Simulation summary

We ran r2SCAN on the 99Ru Mössbauer spectrum of NpRu2RhB2 in Cmmm and found that its ruthenium isomer shift referenced to metallic ruthenium is -0.18 mm/s, its eQV_zz(Ru) is 0.54 mm/s, its electric field gradient V<sub>zz</sub> at Ru is 6.97 ×10²¹ V/m² and its EFG asymmetry (Ru) is 0.32.